formula; space group; case; method; computed least direct gap by G0W0, before the exciton [eV]
K2NaMoO3F3; No. 146; gap: G0W0; G0W0@r2SCAN; 6.99